Within DFT (r2SCAN), InZrTaN4 in P4122 is found to have a unit cell volume of 369.9 Å³, a number of formula units Z of 4 and a volume per atom of 13.21 Å³.
rhombohedral NaSb2Te4 in R-3m was studied in r²SCAN+rVV10, where its unit cell volume (hexagonal axes, 21 atoms) equals 665.1 Å³ and its volume per atom equals 31.67 Å³.
Within DFT-PBEsol, tetragonal CrTiHfN3 in I4mm is found to have a unit cell volume (12 atoms) of 119.0 Å³ and a volume per atom of 9.915 Å³.
monoclinic YLuO3 in P21/m was studied in MACE-MPA-0+D3(BJ) (machine-learned potential), where its unit cell volume (Z = 2) equals 130.1 Å³.
YbS2 in Pa-3 was studied in DFT (r2SCAN), where its unit cell volume equals 279.2 Å³ and its number of formula units Z equals 4.
Within rVV10, ZrSi3C2Ge2 in P3m1 is found to have a unit cell volume (Z = 1) of 125.2 Å³.
MgRh2AgB in P4/mmm was studied in DFT (r2SCAN), where its unit cell volume (Z = 1) equals 71.19 Å³ and its volume per atom equals 14.24 Å³.
Within DFT (r2SCAN), orthorhombic RbSCN in Pbcm is found to have a unit cell volume (Z = 4) of 374.9 Å³.
orthorhombic LiNb2O5 in Pnma was studied in DFT-PBEsol, where its unit cell volume equals 427.2 Å³ and its number of formula units Z equals 4.
Within DFT-PBEsol, orthorhombic BaAg4Se3 in Cmcm is found to have a unit cell volume of 733.6 Å³ and a number of formula units Z of 4.
filled skutterudite CeFe4P12 was studied in DFT-PBEsol, where its unit cell volume (34 atoms) equals 457.0 Å³.
tetragonal Ni2HgSi in P4/mmm was studied in DFT-PBE, where its unit cell volume (Z = 1) equals 54.31 Å³.